Calculated properties

r²SCAN run on Pd5CuGa6 (space group C2/m, No. 12) finished: average DOS within approximately ±0.4 eV of the Fermi level = 0.287 states/eV per atom
GGA-PBEsol run on Ag3AlF8 (space group C222, No. 21), +2% uniaxial strain along [100], other dimensions held finished: average DOS within approximately ±0.4 eV of the Fermi level = 0.523 states/eV per atom, strain-induced change in total energy = 0.306 meV per atom, tension-positive uniaxial stress = 0.917 GPa
optPBE-vdW run on Cr2HfZrTa2C6 (space group Pmn2_1, No. 31), 2 + 2 superlattice (remark: not the ground state) finished: average DOS within approximately ±0.4 eV of the Fermi level = 0.439 states/eV per atom, spin polarization around the Fermi energy = 37.15 %, largest on-site spin moment = 2.021 Bohr magnetons
r²SCAN run on NbVC2 (space group Pmmm, No. 47), 3 + 3 superlattice finished: average DOS within approximately ±0.4 eV of the Fermi level = 0.486 states/eV per atom
GGA-PBEsol run on Hf3Zr2TaN6 (space group P3m1, No. 156), C-on-N substitution (site 5 of 6), 1 in 24 finished: average DOS within approximately ±0.4 eV of the Fermi level = 0.270 states/eV per atom
SCAN+rVV10 run on ZrW3S5Te3 (space group P3m1, No. 156) finished: average DOS within approximately ±0.4 eV of the Fermi level = 0.280 states/eV per atom
r²SCAN run on ordered Zr2Te0.5Se0.5 (space group C2/m, No. 12) finished: average DOS within approximately ±0.4 eV of the Fermi level = 0.542 states/eV per atom
HSE run on Mo7RuN8 (space group P3m1, No. 156) finished: average DOS within approximately ±0.4 eV of the Fermi level = 0.268 states/eV per atom
DFT-LDA run on ordered W0.8Mo0.2 (space group I4/m, No. 87), Pb-on-Mo substitution, 1 in 5 finished: average DOS within approximately ±0.4 eV of the Fermi level = 0.516 states/eV per atom
r²SCAN run on rhombohedral B13C2 finished: average DOS within approximately ±0.4 eV of the Fermi level = 0.208 states/eV per atom, Voigt–Reuss–Hill shear modulus = 166.0 GPa, Young's modulus (Voigt–Reuss–Hill average) = 401.6 GPa, elastic stiffness constant C11 = 541.8 GPa, elastic stiffness constant C12 = 116.9 GPa, elastic stiffness constant C13 = 72.62 GPa [lab value: shear modulus = 203 GPa, Young's modulus = 480 GPa]
GGA-PBEsol run on NiSi2 (space group Pnnm, No. 58) finished: average DOS within approximately ±0.4 eV of the Fermi level = 0.319 states/eV per atom
HISS run on Nb4N5 (space group I4/m, No. 87), Hf-on-Nb substitution, 25% Hf finished: average DOS within approximately ±0.4 eV of the Fermi level = 0.112 states/eV per atom
optB88-vdW run on orthorhombic La2CuO4, Ga-on-Cu substitution, 1 in 4 finished: average DOS within approximately ±0.4 eV of the Fermi level = 0.078 states/eV per atom
HSE run on Hf5FeSb2 (space group C2/c), Mo substituting for Fe, 1 in 4 finished: average DOS within approximately ±0.4 eV of the Fermi level = 0.599 states/eV per atom
r²SCAN run on LaMn12 (space group I4/mmm, No. 139) (remark: doubtful) finished: average DOS within approximately ±0.4 eV of the Fermi level = 0.910 states/eV per atom, spin polarization around the Fermi energy = 5.72 %, largest on-site spin moment = 3.341 Bohr magnetons
GGA-PBEsol run on WRh (space group Pmma, No. 51) finished: average DOS within approximately ±0.4 eV of the Fermi level = 0.723 states/eV per atom
r²SCAN run on TiTaO4 (space group Cmm2, No. 35), Zr-on-Ti substitution (site 2 of 3), 1 in 6 finished: average DOS within approximately ±0.4 eV of the Fermi level = 0.297 states/eV per atom, spin polarization around the Fermi energy = 62.31 %, net spin magnetic moment per cell = 5.999 Bohr magnetons, largest on-site spin moment = 0.804 Bohr magnetons
GGA-PBEsol run on Ta5Ti2C7 (space group R-3m, No. 166), Zr-on-Ti substitution, 16.7% Zr finished: average DOS within approximately ±0.4 eV of the Fermi level = 0.292 states/eV per atom
r²SCAN run on Sc2HfRu3 (space group P4/mmm), neutral Sc-on-Hf antisite, 24-atom cell finished: average DOS within approximately ±0.4 eV of the Fermi level = 0.715 states/eV per atom
HSE run on In2GeO (space group Fdd2, No. 43) (remark: doubtful: the average over energy may be far from the value at the Fermi level itself, and can even change the other way) finished: average DOS within approximately ±0.4 eV of the Fermi level = 0.097 states/eV per atom
TM run on Ti3InAl2 (space group P4/mmm), Nb substituting for Ti (next to 8 Al and 4 Ti), 1 in 12 finished: average DOS within approximately ±0.4 eV of the Fermi level = 0.812 states/eV per atom
HSE03 run on TiAg2Au (space group Fmmm, No. 69) finished: average DOS within approximately ±0.4 eV of the Fermi level = 0.424 states/eV per atom, spin polarization around the Fermi energy = 20.69 %, largest on-site spin moment = 1.414 Bohr magnetons
GGA-PBEsol run on Be8Ta3Ti (space group Fmmm, No. 69) finished: average DOS within approximately ±0.4 eV of the Fermi level = 0.378 states/eV per atom, Voigt–Reuss–Hill shear modulus = 143.5 GPa, Young's modulus (Voigt–Reuss–Hill average) = 333.9 GPa, Poisson's ratio (Voigt–Reuss–Hill average) = 0.163, vL (polycrystal) = 6.605 km/s, polycrystalline shear wave velocity = 4.190 km/s
HSE run on Ba3Mg4O7 (space group Immm, No. 71) finished: average DOS within approximately ±0.4 eV of the Fermi level = 0.076 states/eV per atom
GGA-PBEsol run on Ti4WGe3 (space group C2/c), neutral Ge vacancy (next to 8 Ti and 2 W), 32-atom cell (remark: doubtful: it relaxed to a cell whose proportions differ from the given one's by over 8%) finished: average DOS within approximately ±0.4 eV of the Fermi level = 0.878 states/eV per atom
r²SCAN run on D022 TaAl3 finished: average DOS within approximately ±0.4 eV of the Fermi level = 0.158 states/eV per atom
r²SCAN run on SmTl9Te6 (space group I4/m, No. 87) finished: average DOS within approximately ±0.4 eV of the Fermi level = 0.402 states/eV per atom, spin polarization around the Fermi energy = 41.95 %, largest on-site spin moment = 5.198 Bohr magnetons
HSE run on orthorhombic RuB2 finished: average DOS within approximately ±0.4 eV of the Fermi level = 0.137 states/eV per atom
SCAN+rVV10 run on Au3Ag (space group Cmmm, No. 65), neutral interstitial Ag, 32-atom cell finished: average DOS within approximately ±0.4 eV of the Fermi level = 0.255 states/eV per atom
BEEF-vdW run on GeSiC (space group Cm, No. 8), neutral vacant Si site (next to 2 C), 36-atom cell finished: average DOS within approximately ±0.4 eV of the Fermi level = 0.185 states/eV per atom
r²SCAN run on Ta2V3Co (space group R-3m, No. 166), neutral Co on the vanadium site, 24-atom cell finished: average DOS within approximately ±0.4 eV of the Fermi level = 1.078 states/eV per atom
rev-vdW-DF2 run on Mo3ReS6Te2 (space group Imm2) finished: average DOS within approximately ±0.4 eV of the Fermi level = 0.289 states/eV per atom